Stillinger-Weber (force field) run on STeZn2 (P-4m2) finished: conventional cell volume = 96.91 Å³, number of formula units Z = 1
r2SCAN meta-GGA run on GaRu3Ti2 (P-3m1) finished: conventional cell volume = 168.7 Å³, number of atoms in the cell = 12, volume per atom = 14.06 Å³
GFN1-xTB (tight binding) run on GeSi (R-3m) finished: conventional cell volume (hexagonal axes, 12 atoms) = 276.4 Å³, volume per atom = 23.04 Å³
PET-MAD-S 1.6 (machine-learned potential) run on AgAs2LaZn (P3m1) finished: conventional cell volume = 113.7 Å³, number of formula units Z = 1, volume per atom = 22.74 Å³
r2SCAN meta-GGA run on Hg2MoTe2O8 (P-1) finished: conventional cell volume (Z = 4) = 981.8 Å³
MS2 run on CsCl-type LiPd finished: conventional cell volume = 25.21 Å³, number of formula units Z = 1, volume per atom = 12.60 Å³
DFT (PBE) run on Si-III finished: conventional cell volume (16 atoms) = 295.3 Å³
PBE+D3(BJ) run on NbNiS4 (P-6m2) finished: conventional cell volume = 105.4 Å³, number of atoms in the cell = 6
DFT (PBEsol) run on GeHfO4 (P-6m2) (remark: doubtful) finished: conventional cell volume = 308.3 Å³, number of formula units Z = 2, volume per atom = 25.69 Å³
rev-vdW-DF2 run on FeSe2Zn (P-4m2) (remark: not the ground state) finished: conventional cell volume (4 atoms) = 86.91 Å³
DFT (PBEsol) run on Al2NiTa (I4/mmm) finished: conventional cell volume = 115.5 Å³, number of formula units Z = 2
DFT (PBEsol) run on pyrite-type O2Pb finished: conventional cell volume (Z = 4) = 154.8 Å³